Simulation summary

[r2SCAN meta-GGA] Nb2Be2Al in Fdd2: conventional cell volume (Z = 8) = 540.0 Å³